At the HSE level, trigonal As2MgO6 (P-31m) shows a theoretical energy gap of 5.29 eV. According to r²SCAN, the (100) orthorhombic Ca3Ga11 surface (Immm) has a surface formation energy of 0.75 J m⁻². At the GGA-PBEsol level, the (010) monoclinic F4MnZn surface (P21/c) (4.8-Å-thick slab) (remark: not the ground state) shows a magnetic moment of 0.83 Bohr magnetons per atom. At the r²SCAN level, CuSb(PO4)2 (P21/m) shows an elastic stiffness C46 of 9.7 GPa. At the r²SCAN level, the (001) orthorhombic CaN2Si surface (Pbca) (top layer N, then CaSi, N, N, CaSi, N, N and CaSi) shows an occupied surface-state level above the bulk VBM of 0.22 eV, an energy of the lowest unoccupied surface state below the CBM of 0.60 eV and a directionally averaged tensile surface stress of 0.9 N/m. At the r²SCAN level, orthorhombic CaCu4Si2 (Cmmm) shows a bulk modulus of 109 GPa. At the r²SCAN+rVV10 level, triclinic C12H20CuN10O6 (P-1) shows a number of 3d electrons per copper atom in filled states of 9.3, an occupied Cu 3d band center relative to the valence band maximum of -2.15 eV, a number of 2p electrons per carbon atom in filled states of 2.7, an occupied C 2p band center relative to the valence band maximum of -5.22 eV, a number of 2p electrons per oxygen atom in filled states of 4.5 and an occupied O 2p band center relative to the valence band maximum of -3.25 eV. According to r²SCAN+rVV10, In3PTe3 (Pmn21) has an electron effective mass m* of 0.11 m_0.